We ran GGA-PBEsol on Ge$_2$HfSnO$_6$ (P4/mmm) and found that its unit cell volume is 131.6 Å³ and its number of formula units Z is 1.